With MACE-MPA-0 (machine-learned potential), we obtain for antifluorite disodium selenide (Fm-3m) a volume of the unit cell of 320.5 Å³, a number of formula units Z of 4 and a volume per atom of 26.71 Å³.
With DFT (r2SCAN), we obtain for Pb₂HfSnO₆ (Pmm2) a volume of the unit cell (Z = 1) of 139.9 Å³ and a volume per atom of 13.99 Å³.
Calculations on double perovskite Sr2AlTaO6 (Fm-3m) with HSEsol yield a volume of the unit cell (40 atoms) of 460.8 Å³.
With DFT (r2SCAN), we obtain for KInSe₂ (C2/c) a volume of the unit cell (64 atoms) of 2059 Å³.